sodium bismuth disulfide (space group I4₁/amd) / GGA-PBEsol / volume of the unit cell: 367.1 Å³ / number of atoms in the cell: 16 / volume per atom: 22.95 Å³
GaAlSb₂ (space group P4̄m2) / r²SCAN / volume of the unit cell: 116.7 Å³ / number of formula units Z: 1
Al4GaNAs4 (space group I-4) / HSE / volume of the unit cell: 391.2 Å³ / number of atoms in the cell: 20 / volume per atom: 19.56 Å³
lithium hexafluorohafnate (space group P312) / MS-B86bl / volume of the unit cell: 112.5 Å³ / number of formula units Z: 1
Rh₃In (space group Pm3̄m) / HSE / volume of the unit cell (4 atoms): 59.66 Å³
MgZnO2 (space group P-3m1) / vdW-DF-cx / volume of the unit cell: 117.0 Å³ / number of formula units Z: 3
RuRh₂Pt₂ (space group Immm) / r²SCAN / volume of the unit cell (10 atoms): 143.0 Å³
Na3YbF6 (space group P21/c) / r²SCAN / volume of the unit cell: 274.8 Å³ / number of atoms in the cell: 20